First-principles data

[r2SCAN] Li4AlNbO6 [C2]: average atomic basin volume of lithium from Bader analysis = 2.9 Å³, average atomic basin volume of aluminum from Bader analysis = 3.2 Å³, average atomic basin volume of niobium from Bader analysis = 8.6 Å³, average atomic basin volume of oxygen from Bader analysis = 13.7 Å³
[r2SCAN] tricalcium silicate [P6_3mc, hexagonal]: most intense Raman peak = 809 cm^-1, area percentage of the strongest Raman peak = 31, Raman efficiency dS/dΩ of the most intense line = 19 ×10⁻⁹ per cm per sr, summed Raman efficiency ΣS_i (all peaks) = 61 ×10⁻⁹ per cm per sr, average electronic permittivity εel = 3.01
[the study of doping limits (r2SCAN+rVV10, against HSE06's band edges)] InTe [R3m]: p-type doping limit above the VBM = -0.97 eV
[r2SCAN+rVV10 with HSE06 band edges] P-3m1 La2O3(01-11) on Fm-3m LaN(100): valence band offset (La2O3 relative to LaN) = -2.65 eV, conduction band offset (La2O3 relative to LaN) = 1.98 eV
[DD-RSH-CAM] CdRb2CsH5 [I4/mcm, tetragonal], antisite Cd on the Rb sublattice (CdRb): (−/+) level relative to the valence band maximum = 3.41 eV, (−/+) level's depth below the conduction band minimum = 1.86 eV
[AFQMC] AlBeSiPN2 [Cc, monoclinic]: energy of cohesion = 5.128 eV atom⁻¹
[r2SCAN] BiRu6La12 [Im-3, cubic]: imaginary part of the interband dielectric function at 0.5 eV = 35, imaginary part of the interband dielectric function at 0.75 eV = 36, imaginary part of the interband dielectric function at 1 eV = 38, imaginary part of the interband dielectric function at 1.25 eV = 38, imaginary part of the interband dielectric function at 1.5 eV = 29, imaginary part of the interband dielectric function at 2 eV = 21
[r2SCAN+rVV10] BaZrAs2 [R3m]: DOS(EF) = 0.17 per eV per atom
[HSE06] zinc silicon nitride [I-42d, tetragonal], +0.5% biaxial strain in the (001) plane: calculated Eg (direct) = 4.747 eV
[r2SCAN] Zn2NiCo [I4/mmm, tetragonal]: bare plasma frequency ωpl = 3.87 eV, root-mean-square Fermi velocity = 4.18 ×10⁵ m/s, ρ0 × λ = 15.1 ×10⁻¹⁶ Ω m², lowest plasma frequency ωp = 3.37 eV, highest plasma frequency ωp in any direction = 4.09 eV, ρ0λ along the best axis = 13.3 ×10⁻¹⁶ Ω m²
[r2SCAN] NbRhPt4 [Cmmm]: imaginary part of the interband dielectric function at 0.5 eV = 104, imaginary part of the interband dielectric function at 0.75 eV = 55, imaginary part of the interband dielectric function at 1 eV = 39, imaginary part of the interband dielectric function at 1.25 eV = 37, imaginary part of the interband dielectric function at 1.5 eV = 44, imaginary part of the interband dielectric function at 2 eV = 36
[r2SCAN] ZnCa6Si2 [Immm, orthorhombic]: saturation magnetisation μ_0M_s = 0.047 T, spin polarization P at the Fermi energy = 46 %